orthorhombic TaTiO₄ [Cmmm] by PBE => unit-cell volume (12 atoms) 137.5 Å³, volume per atom 11.46 Å³
trigonal PbAs₂O₆ [P3̄1m] by r2SCAN => conventional cell volume 114.8 Å³, number of atoms in the cell 9
orthorhombic GaV₅C₂ [Immm] by r2SCAN+rVV10 => unit cell volume (Z = 2) 179.8 Å³
rhombohedral silver hexafluoroantimonate (AgSbF₆) [R3̄] by HISS => cell volume V (hexagonal axes, Z = 3) 474.1 Å³
monoclinic Sn₂MgI₆ [C2/m] by rev-vdW-DF2 => cell volume 701.7 Å³, number of atoms in the cell 18
orthorhombic Cu₂Si [Cmcm] by HSE06 => volume of the conventional unit cell (Z = 4) 147.7 Å³
monoclinic SiGe₂N₄ [P2₁/m] by PET-OMAD-S (machine-learned potential) => unit cell volume (Z = 2) 164.0 Å³
trigonal Mo₂Ta [P3̄m1] by r2SCAN => cell volume (3 atoms) 49.16 Å³, volume per atom 16.39 Å³
tetragonal AlHg₂CuS₄ [I4̄] by HSE06 => unit cell volume 351.4 Å³, number of atoms in the cell 16
cubic antimony (Sb) [Fm3̄m] by LDA => volume of the unit cell 102.4 Å³, number of atoms in the cell 4
monoclinic AlIn₃NSb₃ [Cm] by r2SCAN => conventional cell volume 404.6 Å³, number of atoms in the cell 16
tetragonal CuAu₂ [I4/mcm] by LDA => unit cell volume 182.1 Å³, number of atoms in the cell 12
hexagonal Ga₂NCl [P6̄m2] by rev-vdW-DF2 => volume of the conventional unit cell (8 atoms) 163.1 Å³, volume per atom 20.38 Å³
KHBr2 [I4/mcm] by PBEsol => unit cell volume 434.2 Å³, number of atoms in the cell 16
trigonal Be₆TeO₅ [P31m] by PET-OMAD-S (machine-learned potential) => volume of the unit cell 108.1 Å³, number of atoms in the cell 12, volume per atom 9.006 Å³
orthorhombic CuRhRuTa [Pmmm] by r2SCAN+rVV10 => cell volume 55.47 Å³, number of atoms in the cell 4
tetragonal TaTiGaO₆ [P4₂nm] by r2SCAN+rVV10 => cell volume V 191.0 Å³, number of formula units Z 2
tetragonal Al₂Ru [I4/mmm] by rev-vdW-DF2 => volume of the unit cell (6 atoms) 83.20 Å³, volume per atom 13.87 Å³
IrGaSi6 [R-3m] by r2SCAN => volume of the conventional unit cell (hexagonal axes, Z = 12) 1783 Å³
Ag2Bi2O3 [P-1] by r2SCAN+rVV10 => volume of the unit cell 1199 Å³, number of atoms in the cell 70, volume per atom 17.13 Å³
tetragonal Bi₂O₂ClBr [P4mm] by HSE06 (remark: doubtful: it relaxed to a cell whose proportions differ from the given one's by over 8%) => unit cell volume 127.9 Å³, number of formula units Z 1
In6SbP3As2 [P3m1] by PET-OMAD-S+D3(BJ) (machine-learned potential) => unit-cell volume (12 atoms) 322.5 Å³
tetragonal CuRh₅Ti₄ [P4/mmm] by r2SCAN => unit-cell volume 143.2 Å³, number of formula units Z 1
monoclinic cobalt metaphosphate (CoP₂O₆) [C2/c] by r2SCAN => unit cell volume (72 atoms) 849.6 Å³, volume per atom 11.80 Å³